When MgTiRhPd in F-43m is calculated with DFT-r2SCAN, the ΔH<sub>f</sub> is -0.69 eV/atom.
When CaCoSi2O6 in C2/c is calculated with r2SCAN+U, the ΔH<sub>f</sub> is -2.89 eV/atom.
We ran DFT-r2SCAN on PtSnSb in P2/m and found that its ΔH<sub>f</sub> is -0.47 eV/atom.
Experimentally, BiOBr (P4/nmm) has a formation enthalpy of -297 kJ/mol. When tetragonal bismuth oxide bromide is calculated with DFT-r2SCAN, the ΔH<sub>f</sub> is -1.24 eV/atom.
We ran DFT-r2SCAN on Sr<sub>4</sub>MgZnSb<sub>2</sub>As<sub>2</sub> in Cm and found that its ΔH<sub>f</sub> is -1.13 eV/atom.
We ran r2SCAN+rVV10 on KAmBr3 in Cmcm and found that its ΔH<sub>f</sub> is -2.03 eV/atom.
We ran HSE06+D3 on NaCeP<sub>2</sub>Se<sub>6</sub> in P2<sub>1</sub>/c and found that its ΔH<sub>f</sub> is -0.96 eV/atom.
When LaPaO4 in P4/mmm is calculated with DFT-HSE06, the ΔH<sub>f</sub> is -3.82 eV/atom.
We ran DFT-r2SCAN on Y2GeS in I41/amd and found that its ΔH<sub>f</sub> is -1.73 eV/atom.
When Ti<sub>4</sub>GaSi in I422 is calculated with vdW-DF-cx (remark: doubtful: it includes the strain energy of another functional's geometry), the ΔH<sub>f</sub> is -0.51 eV/atom.
We ran DFT-HSE06 on Gd7ScW12O48 in R3 and found that its ΔH<sub>f</sub> is -2.67 eV/atom.
We ran DFT-r2SCAN on La<sub>2</sub>InSn in Imma and found that its ΔH<sub>f</sub> is -0.76 eV/atom.
We ran r2SCAN+U on Ba<sub>2</sub>SnSi<sub>2</sub>O<sub>8</sub> in P4bm and found that its ΔH<sub>f</sub> is -2.96 eV/atom.
We ran DFT-r2SCAN on SrMg<sub>2</sub>As<sub>2</sub> in Pnma and found that its ΔH<sub>f</sub> is -1.06 eV/atom.
When Rb<sub>2</sub>MgNpS<sub>4</sub> in P2/m is calculated with r2SCAN+rVV10, the ΔH<sub>f</sub> is -1.70 eV/atom.
We ran DFT-r2SCAN on HfTiCSe in P-3m1 and found that its ΔH<sub>f</sub> is -1.25 eV/atom.
When a random alloy of AgIn0.25Ga0.75Te2 in I-42d is calculated with r2SCAN+rVV10, the ΔH<sub>f</sub> is -0.30 eV/atom.
We ran DFT-r2SCAN on Sc<sub>2</sub>Co<sub>4</sub>Ga<sub>3</sub> in Cmce and found that its ΔH<sub>f</sub> is -0.33 eV/atom.
We ran DFT-r2SCAN on Na<sub>3</sub>NpZr<sub>2</sub>N<sub>6</sub> in C2/m and found that its ΔH<sub>f</sub> is -1.19 eV/atom.
When ζ-MnZn<sub>13</sub> is calculated with DFT-r2SCAN, the ΔH<sub>f</sub> is 0.04 eV/atom.
We ran DFT-PBEsol on Sr<sub>3</sub>CaCd<sub>4</sub>O<sub>8</sub> in Pm and found that its ΔH<sub>f</sub> is -1.98 eV/atom.
When MgZr3Ir2NiGa2 in Amm2 is calculated with DFT (LDA), the ΔH<sub>f</sub> is -0.72 eV/atom.
When MnFe<sub>4</sub> in Fmmm is calculated with revTPSS, the ΔH<sub>f</sub> is 0.03 eV/atom.
We ran r2SCAN+rVV10 on TeSe in P1 and found that its ΔH<sub>f</sub> is -0.01 eV/atom.
In the lab, ZnTe (zincblende (B3), F-43m) shows a formation enthalpy of -120 kJ/mol, or -0.624 eV/atom (298 K). We ran DFT-r2SCAN on rock-salt zinc telluride and found that its ΔH<sub>f</sub> is -0.23 eV/atom.
We ran DFT-r2SCAN on Mg<sub>2</sub>Ag<sub>5</sub>In<sub>3</sub> in C2/m and found that its ΔH<sub>f</sub> is -0.07 eV/atom.
When SrNiGe in Pnma is calculated with DFT-r2SCAN, the ΔH<sub>f</sub> is -0.56 eV/atom.
When Tl<sub>3</sub>AcOs<sub>2</sub>O<sub>9</sub> in P-3m1 is calculated with DFT-r2SCAN, the ΔH<sub>f</sub> is -1.43 eV/atom.
We ran DFT-r2SCAN on Sc4AsTeSe3 in P-1 (P-1 order with 44% unlike pairs) and found that its ΔH<sub>f</sub> is -1.71 eV/atom.
We ran AM05 on Na2TaNbO6 in Imm2 (remark: doubtful: it includes the strain energy of another functional's geometry) and found that its ΔH<sub>f</sub> is -2.60 eV/atom.
We ran DFT-r2SCAN on ScAlCO in R-3m and found that its ΔH<sub>f</sub> is -1.92 eV/atom.
We ran DFT-PBEsol on YZn<sub>3</sub>Cu<sub>2</sub> in Cmmm and found that its ΔH<sub>f</sub> is -0.28 eV/atom.